Formula, Space group, Functional, Result
tetragonal Mn2Rh4AlGe, "P4/mmm, #123", r²SCAN, cell volume 109.0 Å³; number of formula units Z 1
cubic nickel orthosilicate, "Fd-3m, #227", rigid-ion Morse (force field), volume of the conventional unit cell (Z = 8) 530.1 Å³
orthorhombic MgZn2O3, "Imm2, #44", r²SCAN, unit-cell volume 141.6 Å³; number of atoms in the cell 12; volume per atom 11.80 Å³
hexagonal Ta2Ti2VN5, "P-6m2, #187", r²SCAN, conventional cell volume (Z = 1) 99.38 Å³
orthorhombic BiAuO3, "Cmcm, #63", r²SCAN, unit cell volume (Z = 4) 302.6 Å³; volume per atom 15.13 Å³
monoclinic NiTi3N4, "P2_1/m, #11", r²SCAN, unit-cell volume (Z = 2) 166.4 Å³; volume per atom 10.40 Å³
tetragonal Dy4SiSe3, "I4/mmm, #139", PET-OMat-S (machine-learned potential), unit cell volume (16 atoms) 387.4 Å³
cubic B4AsN3, "P-43m, #215", PBEsol, unit cell volume (8 atoms) 61.50 Å³; volume per atom 7.688 Å³
NaAlSn2P4, I-4, r²SCAN, cell volume V (16 atoms) 396.5 Å³; volume per atom 24.78 Å³
Cs2AuCl, R3m, PBEsol, "unit cell volume (hexagonal axes, 12 atoms) 509.1 Å³"
Hg2SeTe, P-4m2, PBE, volume of the conventional unit cell 134.5 Å³; number of atoms in the cell 4
tetragonal LaNiGa3, "I-4m2, #119", MACE-MPA-0 (machine-learned potential), cell volume (10 atoms) 188.8 Å³
hexagonal MoNi7, "P-6m2, #187", LDA, cell volume 84.73 Å³; number of formula units Z 1
monoclinic titanium dioxide, "C2/m, #12", r²SCAN, cell volume V (Z = 16) 613.4 Å³; volume per atom 12.78 Å³
rhombohedral Ba2SrCa3As6, "R32, #155", PBEsol, "cell volume (hexagonal axes, 36 atoms) 1070 Å³"
NiCrO4, Cmcm, r²SCAN+U, conventional cell volume (24 atoms) 277.2 Å³
triclinic CuZn2Mn3O8, "P-1, #2", r²SCAN, volume of the conventional unit cell (14 atoms) 145.5 Å³
orthorhombic samarium scandate, "Pnma, #62", MS2, cell volume V (Z = 4) 251.8 Å³; volume per atom 12.59 Å³
rhombohedral Ga4Al12GeAs15, "R3m, #160", r²SCAN, cell volume (hexagonal axes) 2201 Å³; number of atoms in the cell 96
CsCl-type MgRh, -, PBE, unit cell volume (Z = 1) 30.37 Å³
monoclinic Ga4P3As, "Cm, #8", r²SCAN, unit cell volume 333.5 Å³; number of formula units Z 2
tetragonal ZnYSn2, "P4/mmm, #123", HSE06, conventional cell volume (4 atoms) 92.85 Å³; volume per atom 23.21 Å³
tetragonal HfNb2WO10, "P4mm, #99", PET-OMat-S (machine-learned potential), unit cell volume 208.7 Å³; number of formula units Z 1
tetragonal Sr23Ca8AgO32, "P4/mmm, #123", r²SCAN0, cell volume V 1027 Å³; number of formula units Z 1